First-principles data

1. hexagonal delafossite AgFeO2: r2SCAN+U largest local spin moment inside an integration sphere 4.01 μB, energy of the lowest competing magnetic order relative to the lowest altermagnetic order -7.2 meV per magnetic atom
2. amorphous Ga2O3, S on O's site, mean over sites: DFT-HSE06 (remark: this method failed its lab check; a learned potential made the glass) (2+/+) defect level above the top of the valence band 2.63 eV, (2+/+) defect level below the bottom of the conduction band 1.12 eV, (+/0) defect level above the top of the valence band 1.23 eV, (+/0) defect level below the bottom of the conduction band 2.52 eV, (2+/0) defect level above the top of the valence band 1.93 eV, (2+/0) defect level below the bottom of the conduction band 1.82 eV
3. C15 NbCr2 in Fd-3m, Ga substituting for Nb, 1 in 8: HISS average DOS within approximately ±0.4 eV of the Fermi level 0.461 states/eV per atom
4. NiPt5 in #12: DFT-r2SCAN C44 71.1 GPa, C55 100 GPa, C66 91.7 GPa, C15 -7.7 GPa, C25 8.5 GPa, C35 4.3 GPa
5. Y7PdS5 in #63: DFT-r2SCAN average partial charge on yttrium by Bader partitioning 1.60 e, average partial charge on palladium by Bader partitioning -2.68 e, average partial charge on sulfur by Bader partitioning -1.71 e
6. kesterite Ag2ZnSnS4, S monovacancy (V_{S}): r2SCAN with HSE06 band edges (remark: further charges may be stable) (2+/0) defect level above the top of the valence band 0.33 eV, (2+/0) defect level below the bottom of the conduction band 1.30 eV
7. MnPt4 in #12: DFT-r2SCAN d(log moment)/d(log volume) 0.44, bulk modulus B 232 GPa
8. CaxMg1−xO (x = 0.108) in #225, random solid solution: DFT-r2SCAN formation energy from the elements -3.0 eV atom⁻¹
9. Sr2MnO3Cl in #129: r2SCAN+U opaque-surface solar absorptance α_sol 88 %, T_vis of a 10 nm film 88 %, hyperbolic bandwidth 0.00 eV, mean imaginary part of the interband dielectric function from 800 to 2500 nm 2.0
10. amorphous Al0.48Si0.42Mg0.1Ox: a learned potential mass density (ρ) 2.574 g/cc, atomic density 76.724 atoms/nm³, average cation coordination number 4.219
11. Pt5InBi in #123: DFT-r2SCAN formation energy from the elements -0.3 eV atom⁻¹
12. Ba3SrSb2O9 in #2, Sr monovacancy (V_{Sr}), Wyck. 1b, frac. coords. 0 0 0.5: r2SCAN with HSE06 band edges (4+/3+) defect level above the top of the valence band 0.62 eV, (4+/3+) defect level below the bottom of the conduction band 4.50 eV, (3+/2+) defect level above the top of the valence band 0.91 eV, (3+/2+) defect level below the bottom of the conduction band 4.21 eV, (2+/+) defect level above the top of the valence band 0.97 eV, (2+/+) defect level below the bottom of the conduction band 4.16 eV